Computed values

At the r2SCAN with HSE06 band edges level, a Cs vacancy defect in CsLiCN2 (P2/c) (in the growth that favours it most) (remark: further charges may be stable) shows a formation energy with Fermi level at valence band top (charge 0) of 1.82 eV and a formation energy with Fermi level at valence band top (charge -1) of 2.56 eV.
According to r2SCAN+rVV10 with HSE06 band edges, substitutional Dy on the Ge site in alpha-GeTe (R3m) (in the growth that favours it most) (remark: further charges may be stable) has a formation energy with Fermi level at valence band top (charge +1) of 0.74 eV and a formation energy with Fermi level at valence band top (charge 0) of 1.46 eV.
According to r2SCAN with HSE06 band edges, an O vacancy defect in beta-K2CO3 (C2/c) (site 8f at 0.17 0.4 0.69, in the growth that favours it most) (remark: further charges may be stable) has a formation energy with Fermi level at valence band top (charge +2) of -2.21 eV, a formation energy with Fermi level at valence band top (charge +1) of -1.22 eV and a formation energy with Fermi level at valence band top (charge 0) of 1.06 eV.
According to r2SCAN with HSE06 band edges, a Cd vacancy defect in MgCdSi2P4 (I-4) (in the growth that favours it most) has a formation energy with Fermi level at valence band top (charge -1) of 3.24 eV and a formation energy with Fermi level at valence band top (charge -2) of 4.20 eV.
At the r2SCAN with HSE06 band edges level, substitutional Al on the Zn site in α-Zn2V2O7 (in the growth that favours it most) (remark: further charges may be stable) shows a formation energy with Fermi level at valence band top (charge +1) of -2.55 eV.
At the r2SCAN+rVV10 with HSE06 band edges level, interstitial Na in NaDySe2 (R-3m) (in the growth that favours it most) shows a formation energy with Fermi level at valence band top (charge +1) of -1.19 eV and a formation energy with Fermi level at valence band top (charge 0) of 1.39 eV.
According to r2SCAN with HSE06 band edges, interstitial H in Cu2AlBSe4 (I-4) (in the growth that favours it most) has a formation energy with Fermi level at valence band top (charge +1) of 1.23 eV, a formation energy with Fermi level at valence band top (charge 0) of 2.00 eV and a formation energy with Fermi level at valence band top (charge -1) of 2.47 eV.
At the r2SCAN with HSE06 band edges level, interstitial F in BaZnF4 (Cmc21) (in the growth that favours it most) shows a formation energy with Fermi level at valence band top (charge 0) of 1.63 eV and a formation energy with Fermi level at valence band top (charge -1) of 3.07 eV.
At the r2SCAN+rVV10 with HSE06 band edges level, Ag on the In site in AgIn2PSe2 (I-4m2) (in the growth that favours it most) (remark: further charges may be stable) shows a formation energy with Fermi level at valence band top (charge 0) of 2.05 eV, a formation energy with Fermi level at valence band top (charge -1) of 2.06 eV and a formation energy with Fermi level at valence band top (charge -2) of 2.91 eV.
At the r2SCAN with HSE06 band edges level, interstitial O in Mg2V2O7 (P-1) (in the growth that favours it most) shows a formation energy with Fermi level at valence band top (charge +2) of -0.11 eV, a formation energy with Fermi level at valence band top (charge +1) of 0.94 eV, a formation energy with Fermi level at valence band top (charge 0) of 2.48 eV, a formation energy with Fermi level at valence band top (charge -1) of 5.38 eV and a formation energy with Fermi level at valence band top (charge -2) of 8.07 eV.
According to r2SCAN with HSE06 band edges, La on Sr's site in alpha-NaFeO2-type SrHfN2 (R-3m) (in the growth that favours it most) (remark: Its formation energy is below zero at every Fermi level, so either the crystal takes up this defect in bulk, or a competing phase that would limit it isn't listed) has a formation energy with Fermi level at valence band top (charge +1) of -1.45 eV and a formation energy with Fermi level at valence band top (charge 0) of -0.26 eV.
According to r2SCAN with HSE06 band edges, Cd on Ag's site in AgCuS (Cmcm) (in the growth that favours it most) has a formation energy with Fermi level at valence band top (charge +1) of 1.06 eV, a formation energy with Fermi level at valence band top (charge 0) of 1.80 eV and a formation energy with Fermi level at valence band top (charge -1) of 2.60 eV.
According to r2SCAN with HSE06 band edges, N on O's site in K2ZrSi3O9 (P63/m) (site 6h at 0.48 0.39 0.25, in the growth that favours it most) (remark: further charges may be stable) has a formation energy with Fermi level at valence band top (charge 0) of 2.20 eV and a formation energy with Fermi level at valence band top (charge -1) of 4.96 eV.
At the r2SCAN+rVV10 with HSE06 band edges level, Ga on the Sr site in Sr2GaAlSe5 (Cmc21) (site 4a at 0 0.12 0.38, in the growth that favours it most) (remark: further charges may be stable) shows a formation energy with Fermi level at valence band top (charge +1) of 0.29 eV, a formation energy with Fermi level at valence band top (charge 0) of 1.57 eV and a formation energy with Fermi level at valence band top (charge -1) of 2.49 eV.
At the r2SCAN with HSE06 band edges level, substitutional Sm on the Ag site in fischesserite (Ag3AuSe2) (in the growth that favours it most) (remark: further charges may be stable) shows a formation energy with Fermi level at valence band top (charge +2) of 0.33 eV, a formation energy with Fermi level at valence band top (charge +1) of 1.19 eV and a formation energy with Fermi level at valence band top (charge 0) of 2.07 eV.
According to r2SCAN with HSE06 band edges, a Br vacancy defect in Ag2(NO3)Br (Pnma) (in equilibrium with the phases into which the crystal would decompose) (remark: By its imaginary polar vibration the perfect crystal would distort at 0 K, and these numbers are for the undistorted form) has a formation energy with Fermi level at valence band top (charge +1) of -0.17 eV.
According to r2SCAN with HSE06 band edges, substitutional S on the O site in MgSe2O5 (Pbcn) (site 4c at 0 0.43 0.25, in the growth that favours it most) (remark: further charges may be stable) has a formation energy with Fermi level at valence band top (charge 0) of 4.06 eV.
At the r2SCAN with HSE06 band edges level, O on N's site in Mg2NbN3 (C2/c) (site 4e at 0 0.1 0.25, in the growth that favours it most) (remark: further charges may be stable) shows a formation energy with Fermi level at valence band top (charge +1) of -0.91 eV and a formation energy with Fermi level at valence band top (charge 0) of 1.37 eV.
According to r2SCAN with HSE06 band edges, interstitial Cu in IrF3 (R-3c) (in the growth that favours it most) has a formation energy with Fermi level at valence band top (charge +1) of 3.03 eV, a formation energy with Fermi level at valence band top (charge 0) of 4.95 eV and a formation energy with Fermi level at valence band top (charge -1) of 7.20 eV.
According to r2SCAN with HSE06 band edges, substitutional Zr on the Ga site in GaAs (in the growth that favours it most) has a formation energy with Fermi level at valence band top (charge +1) of 1.59 eV, a formation energy with Fermi level at valence band top (charge 0) of 2.63 eV and a formation energy with Fermi level at valence band top (charge -1) of 4.37 eV.
At the r2SCAN with HSE06 band edges level, substitutional As on the P site in LaSiP3 (P21/c) (site 4e at 0.32 0.71 0.74, in the growth that favours it most) shows a formation energy with Fermi level at valence band top (charge 0) of 0.00 eV.
According to r2SCAN+rVV10 with HSE06 band edges, a Se vacancy defect in Ag2MgSnSe4 (I-4) (in the growth that favours it most) (remark: further charges may be stable) has a formation energy with Fermi level at valence band top (charge +2) of 1.37 eV, a formation energy with Fermi level at valence band top (charge +1) of 1.61 eV and a formation energy with Fermi level at valence band top (charge 0) of 1.87 eV.
At the r2SCAN+rVV10 with HSE06 band edges level, an As vacancy defect in Sr4SbAsO (I4mm) (in the growth that favours it most) shows a formation energy with Fermi level at valence band top (charge +3) of -1.62 eV, a formation energy with Fermi level at valence band top (charge +2) of -1.57 eV, a formation energy with Fermi level at valence band top (charge +1) of -0.71 eV and a formation energy with Fermi level at valence band top (charge 0) of 1.02 eV.
At the r2SCAN+rVV10 with HSE06 band edges level, substitutional Sn on the Bi site in BiScTe3 (R3m) (in the growth that favours it most) shows a formation energy with Fermi level at valence band top (charge 0) of 0.17 eV and a formation energy with Fermi level at valence band top (charge -1) of 0.18 eV.
According to r2SCAN with HSE06 band edges, Ba vacancy in BaGeTeO6 (P-6c2) (in the growth that favours it most) has a formation energy with Fermi level at valence band top (charge +2) of 2.46 eV, a formation energy with Fermi level at valence band top (charge +1) of 4.53 eV, a formation energy with Fermi level at valence band top (charge -1) of 6.40 eV and a formation energy with Fermi level at valence band top (charge -2) of 8.26 eV.
According to r2SCAN with HSE06 band edges, substitutional F on the Se site in Cu2CdSiSe2S2 (C2) (in the growth that favours it most) (remark: further charges may be stable) has a formation energy with Fermi level at valence band top (charge +1) of 0.54 eV, a formation energy with Fermi level at valence band top (charge 0) of 2.24 eV and a formation energy with Fermi level at valence band top (charge -1) of 3.88 eV.
At the r2SCAN+rVV10 with HSE06 band edges level, substitutional Li on the Hg site in ordered Hg0.5Cd0.5S (Pmn21) (in the growth that favours it most) shows a formation energy with Fermi level at valence band top (charge +1) of 0.52 eV and a formation energy with Fermi level at valence band top (charge -1) of 0.95 eV.
According to r2SCAN with HSE06 band edges, Zr on La's site in monoclinic LaTaO4 (P21/c) (in the growth that favours it most) (remark: further charges may be stable) has a formation energy with Fermi level at valence band top (charge +2) of -4.19 eV, a formation energy with Fermi level at valence band top (charge +1) of -3.20 eV and a formation energy with Fermi level at valence band top (charge 0) of 1.35 eV.
According to r2SCAN with HSE06 band edges, Cl on S's site in Ag3PS4 (Pmn21) (site 4b at 0.22 0.66 0.57, in the growth that favours it most) (remark: further charges may be stable) has a formation energy with Fermi level at valence band top (charge +1) of -0.03 eV, a formation energy with Fermi level at valence band top (charge 0) of 1.23 eV and a formation energy with Fermi level at valence band top (charge -1) of 2.47 eV.
According to r2SCAN with HSE06 band edges, interstitial O in ordered Mg0.5Hg0.5O (R-3m) (in equilibrium with the phases into which the crystal would decompose) has a formation energy with Fermi level at valence band top (charge +1) of 1.97 eV, a formation energy with Fermi level at valence band top (charge 0) of 2.75 eV, a formation energy with Fermi level at valence band top (charge -1) of 5.52 eV and a formation energy with Fermi level at valence band top (charge -2) of 8.05 eV.
At the r2SCAN+rVV10 with HSE06 band edges level, a Sn vacancy defect in ZnSnSbAs (Cc) (in the growth that favours it most) shows a formation energy with Fermi level at valence band top (charge +2) of 2.06 eV, a formation energy with Fermi level at valence band top (charge +1) of 1.82 eV, a formation energy with Fermi level at valence band top (charge 0) of 1.42 eV, a formation energy with Fermi level at valence band top (charge -1) of 2.47 eV, a formation energy with Fermi level at valence band top (charge -2) of 2.79 eV and a formation energy with Fermi level at valence band top (charge -3) of 3.73 eV.
According to r2SCAN with HSE06 band edges, interstitial Se in orthorhombic BaCu2Se2 (in the growth that favours it most) (remark: further charges may be stable) has a formation energy with Fermi level at valence band top (charge 0) of 2.10 eV and a formation energy with Fermi level at valence band top (charge -2) of 5.21 eV.